Calculated properties

Mg2GeO2Se2 (Cm)
functional: DFT-PBEsol
volume of the unit cell: 559.2 Å³
number of atoms in the cell: 28

Pb2CdZnSe4 (Pmmm)
functional: DFT-PBEsol
volume of the unit cell (8 atoms): 196.8 Å³

SiC (I212121)
functional: DFT-PBEsol
volume of the unit cell (16 atoms): 173.6 Å³

andalusite (Al2SiO5)
functional: DFT-r2SCAN
volume of the unit cell: 342.1 Å³
number of atoms in the cell: 32
volume per atom: 10.69 Å³

Ti4Cr2C3P3 (C2/c)
functional: DFT-r2SCAN
volume of the unit cell (Z = 4): 574.1 Å³

Eu2Sc5O9 (C2/m)
functional: DFT-r2SCAN
volume of the unit cell: 393.3 Å³
number of formula units Z: 2

AuCd4 (I4/m)
functional: SevenNet-l3i5 (machine-learned potential)
volume of the unit cell: 208.6 Å³
number of formula units Z: 2
volume per atom: 20.86 Å³

Cu4Zn5 (I4/mmm)
functional: DFT-r2SCAN
volume of the unit cell: 227.2 Å³
number of formula units Z: 2

Cu2Ga2Al4TeS9 (P1)
functional: DFT-r2SCAN
volume of the unit cell: 379.3 Å³
number of formula units Z: 1

Ca2PtIn (P4/mmm)
functional: DFT-r2SCAN
volume of the unit cell: 97.12 Å³
number of atoms in the cell: 4
volume per atom: 24.28 Å³

ordered Ti0.5Hf0.5 (P4/mmm)
functional: DFT-PBEsol
volume of the unit cell (2 atoms): 38.31 Å³

K2MgCoF6 (P4/mmm)
functional: PBE+U
volume of the unit cell: 135.8 Å³
number of atoms in the cell: 10